First-principles data

compound & symmetry & case & functional & remark & result \\
\hline
Ag$_2$CdSiTeS$_3$ & Cm & Si on the Te site & r²SCAN, against HSE06's band edges & - & acceptor ionization energy 1.01 eV; deepest defect level measured from the nearest band edge 0.48 eV; defect-related photoluminescence (PL) peak energy 0.77 eV; classical energy barrier to non-radiative capture at the defect 0.63 eV \\
ZnAlPSe & R3m & substitutional Ge on the P site & r²SCAN, against HSE06's band edges & - & acceptor ionization energy 1.04 eV; deepest defect level measured from the nearest band edge 1.04 eV \\
cadmium zinc selenide (CdZn$_2$Se$_3$) & Cc & substitutional Sb on the Se site & r²SCAN+rVV10, against HSE06's band edges & - & acceptor ionization energy 1.05 eV; deepest defect level measured from the nearest band edge 1.02 eV \\
chalcopyrite BeSnP$_2$ & - & substitutional Cu on the Sn site & r²SCAN, against HSE06's band edges & - & acceptor ionization energy 0.39 eV \\
LiHgZn$_2$BS$_5$ & P1 & substitutional P on the S site & r²SCAN+rVV10, against HSE06's band edges & - & acceptor ionization energy 1.46 eV; deepest defect level measured from the nearest band edge 1.46 eV; acceptor-related emission peak energy 1.33 eV; classical energy barrier to non-radiative capture at the defect 0.96 eV \\
ordered Bi$_2$Se$_{0.5}$S$_{2.5}$ & C2/m & Br in an interstitial position & r²SCAN+rVV10, against HSE06's band edges & - & acceptor ionization energy 0.98 eV \\
Cd$_2$Ge$_2$AsP$_3$ & C2 & substitutional Sc on the Ge site & a hydrogen-like model (on r²SCAN's band mass) & a hydrogen-like estimate & acceptor ionization energy 0.02 eV; deepest defect level measured from the nearest band edge 0.02 eV \\